Computed values

crystal, symmetry, case, functional, remark, result
Bi2Ga2Al2O9, Pbam, -, r²SCAN, -, occupation n_6s per Bi atom 1.7; centroid of the occupied Bi 6s PDOS (E_VBM = 0) -7.96 eV; occupation n_6p per Bi atom 1.4; centroid of the occupied Bi 6p PDOS (E_VBM = 0) -3.21 eV; occupation n_4s per Ga atom 0.5; centroid of the occupied Ga 4s PDOS (E_VBM = 0) -5.76 eV
BaZn3ScGaO7, P63mc, -, r²SCAN, -, E above hull 0.0 meV atom⁻¹; E_coh per atom 4.95 eV per atom; ρ 5.54 g cm⁻³
Sr2ZnTeS5, Cmc21, -, r²SCAN, -, average ion-clamped dielectric constant 7.97
CeCm4N5, R-3m, -, r²SCAN, -, average interband dielectric loss factor ε″ over the 800–2500 nm band 9.3
V2MoMn, Pmma, -, r2SCAN+rVV10, -, density of electronic states g(E) within roughly 0.4 eV on either side of the Fermi level 0.575 states/eV per atom
Ni9Cu2Ga, P4/mmm, -, r2SCAN with spin–orbit coupling, -, magnetocrystalline anisotropy energy per unit volume 0.19 MJ/m³; magnetic anisotropy energy (MAE) 0.018 meV per magnetic atom; magnetic anisotropy field H_K 1.2 T; magnetic hardness parameter √(K/(μ₀M_s²)) 1.25; theoretical limit of the magnetic energy product (BH)_max 31 kJ/m³; μ₀M_spin 0.40 T
V2Co2Zn, P4/mbm, -, r²SCAN, -, atomic volume 12.2 Å³ per atom
MgGeN2, I-42d, -, r2SCAN+rVV10, -, atomic volume 11.7 Å³ per atom
PrOBr, P4/nmm, "fluorine substituting for oxygen, Δμ at the growth limit of lowest defect ΔH_f", r2SCAN+rVV10 with HSE06 band edges, further charges may be stable, "E_f(q = +1, E_F = E_VBM) -4.33 eV; E_f(q = 0, E_F = E_VBM) 0.99 eV; E_f(q = -1, E_F = E_VBM) 6.57 eV"
InPO4, Pnma, -, r²SCAN, -, V_zz at the In nucleus -14.0 ×10²¹ V/m²; In quadrupolar asymmetry parameter η_Q 0.97; magnitude of C_Q(In) 262 MHz; position of the highest-frequency peak in the indium NQR spectrum 40.1 MHz; V_zz at the P nucleus 1.35 ×10²¹ V/m²; P quadrupolar asymmetry parameter η_Q 0.83
"WSe2(0001) on an AlSb(111)A substrate, coincidence cell 2", -, -, r2SCAN+rVV10 with HSE06 band edges, -, valence band offset (film relative to the substrate) -0.723 eV; conduction band offset (film relative to the substrate) -0.862 eV
FePtCl6·6H2O, P-1, -, r2SCAN+U+rVV10, -, mean atoms-in-molecules (AIM) basin volume for Fe 9.7 Å3; mean atoms-in-molecules (AIM) basin volume for Pt 14.2 Å3; mean atoms-in-molecules (AIM) basin volume for O 17.4 Å3; mean atoms-in-molecules (AIM) basin volume for H 2.1 Å3; mean atoms-in-molecules (AIM) basin volume for Cl 28.4 Å3